First-principles data

Calculations on ZrSnO4 (Cmmm) (at 8 GPa) with HISS yield a lowest optical phonon at the zone centre (negative if imaginary) of 103.9 cm⁻¹.
Calculations on Zr3PdAl3Si2 (P-62m) with DFT-r2SCAN yield a calculated band gap of 0.00 eV.
Calculations on WIr3 on CdTe(001) with r2SCAN with HSE06 band edges (remark: this method failed its lab check) yield an electron barrier of 0.78 eV and a hole barrier of 0.47 eV.
With DFT-r2SCAN, we obtain for CuGeSiP3 (Cm) (at 600 K) a frequency below which heat is carried (50%) of 56 cm-1 and a frequency below which heat is carried (90%) of 131 cm-1.
With DFT-HSE06, we obtain for a missing oxygen atom in ordered Hf0.75Zr0.25O2 (P1) (site at 0.34 0.64 0.6, multiplicity 1, Wyckoff letter a) a transition level above valence band (+2/+1) of 3.62 eV, a transition level below conduction band (+2/+1) of 2.16 eV, a transition level above valence band (+1/0) of 4.10 eV and a transition level below conduction band (+1/0) of 1.68 eV.
Calculations on P substituting for S (6-fold site) in ScTl2BiS4 (P2/m) (1 in 16) with DFT-r2SCAN yield a calculated widest gap near the Fermi level of 0.824 eV and a calculated gap between filled and empty levels of 0.000 eV.
Calculations on Cr2IrAl2B2 (Cmmm) with DFT-r2SCAN yield an electrons per atom (filled shells, Cr 3d) of 5.3, a band centre from the Fermi level (filled shells, Cr 3d) of -2.41 eV, an electrons per atom (filled shells, Ir 5d) of 8.2, a band centre from the Fermi level (filled shells, Ir 5d) of -3.87 eV, an electrons per atom (filled shells, Al 3p) of 2.1 and a band centre from the Fermi level (filled shells, Al 3p) of -4.97 eV.
Calculations on ZrSnF6 (P2/c) with r2SCAN+rVV10 and r2SCAN yield an electron Frohlich coupling of 5.76, a hole Frohlich coupling of 5.50 and a mean longitudinal polar phonon of 51 meV.